First-principles data

formula; space group; method; result
Ag4CaP2; R-3m; HSE12s+SOC; unit cell volume (hexagonal axes, 21 atoms) 400.1 Å³
NiCoH2; R-3m; r²SCAN; "unit cell volume (hexagonal axes) 77.04 Å³; number of formula units Z 3; volume per atom 6.420 Å³"
TaB (tantalum monoboride); Cmcm; PET-MAD-S 1.6 (machine-learned potential); "unit cell volume 89.82 Å³; number of formula units Z 4; volume per atom 11.23 Å³"
CaV2O6 (calcium metavanadate); C2/c; PBEsol; "unit cell volume (Z = 4) 575.6 Å³; volume per atom 15.99 Å³"
Cs2PdBr2Cl3; I4/mmm; HSEsol; "unit cell volume (32 atoms) 1086 Å³; volume per atom 33.93 Å³"
Fe8K2CsTe8; Immm; r²SCAN; unit cell volume (38 atoms) 1100 Å³
Pb6SSe4Te; P3m1; rSCAN; "unit cell volume 357.1 Å³; number of atoms in the cell 12"
Zn2LiNaCs2Se4; C222; PBEsol; "unit cell volume 524.0 Å³; number of formula units Z 2"
Sn2GeSeTe2; P-3m1; PBE; unit cell volume (Z = 1) 177.7 Å³
Ti4STe7; P3m1; BEEF-vdW; unit cell volume (12 atoms) 338.8 Å³
CrMnAs2; Pmc21; SevenNet-l3i5 (machine-learned potential); "unit cell volume (Z = 2) 117.2 Å³; volume per atom 14.65 Å³"
CoSbS3; C2/m; rev-vdW-DF2; "unit cell volume 396.0 Å³; number of atoms in the cell 20"
Pb2HfBa3O9; P4/mmm; r²SCAN; unit cell volume (Z = 1) 230.2 Å³
WHfO5; Pm; PET-MAD-S 1.6 (machine-learned potential); "unit cell volume 94.40 Å³; number of formula units Z 1; volume per atom 13.49 Å³"
Ni4LiO5; I4/m; r²SCAN; unit cell volume (20 atoms) 174.2 Å³
MoYRa2O6; Fm-3m; PBEsol; "unit cell volume (Z = 4) 595.8 Å³; volume per atom 14.90 Å³"
H5As3O10; P1; r²SCAN; "unit cell volume 223.0 Å³; number of formula units Z 1; volume per atom 12.39 Å³"
WSi2 (tungsten silicide); Pnma; HSE06; unit cell volume (Z = 4) 168.4 Å³
HgGeSb2; I-42d; r²SCAN+rVV10; "unit cell volume 496.0 Å³; number of formula units Z 4; volume per atom 31.00 Å³"
PtNi3Ge4; R3; PBEsol; unit cell volume (hexagonal axes, 24 atoms) 325.0 Å³
C12H7CuN6O2; P21; r²SCAN+rVV10; "unit cell volume 635.6 Å³; number of atoms in the cell 56; volume per atom 11.35 Å³"
Na4SiSe3S; P21; PBE; "unit cell volume 460.3 Å³; number of atoms in the cell 18; volume per atom 25.57 Å³"
V2W3C5; P-6m2; HSE06; "unit cell volume 98.07 Å³; number of formula units Z 1"
CrWO6; Pmm2; PBEsol; "unit cell volume 106.5 Å³; number of formula units Z 1"